Computed values

* orthorhombic Cs1 K1 Se2 Te1 in Cmc2₁: r2SCAN volume 36.6 Å³/atom